HSE06 run on Fr2BaCl4 [I4/mmm] finished: lowest optical phonon at the zone centre (negative if imaginary) = -32.11 cm⁻¹
HSE06 run on normal spinel Mg2TiO4 [Fd-3m], (111) surface, ending in half a plane of Mg over 4 O, from the bulk band edges finished: surface electron affinity = -0.39 eV